compound & space group & case & method & remark & specific surface energy [J m⁻²] \\
\hline
orthorhombic NbBiO4 & No. 36 & (1 0 0) facet & r2SCAN & - & 0.79 \\
monoclinic Sb4O5Br2 & No. 14 & (1 0 0) facet & r2SCAN+rVV10 & - & 0.28 \\
Sb3AsS4Br3Cl & P1 & (100) surface & r2SCAN & - & 0.08 \\
tetragonal CdF2 & No. 136 & (1 1 0) facet, film thickness 18.1 Å & WC & doubtful: it includes the strain energy of another functional's geometry & 0.41 \\
CoNi3 & Pmma & (001) surface & r2SCAN & - & 2.30 \\
rhombohedral InRu4Zr3 & No. 166 & (0001) facet & r2SCAN & - & 2.21 \\
Bi3(TeO6)(BO3) & P63 & (11-20) surface, ending in Bi over Bi and 2 O & r2SCAN & - & 0.68 \\
hexagonal In3Ni2Ca3 & No. 189 & (10-10) facet, non-spin-polarized & r2SCAN & - & 0.78 \\
KClO2 & Cmcm & (112) surface & r2SCAN & - & 0.04 \\
RbBrF2 & R-3m & (11-20) surface, 4.6 Å film & r2SCAN & - & 0.14 \\
monoclinic SnIn2O5 & No. 15 & (0 0 1) facet & r2SCAN & - & 1.40 \\
triclinic HgNa3F7 & No. 1 & (0 1 1) facet & r2SCAN & - & 0.13 \\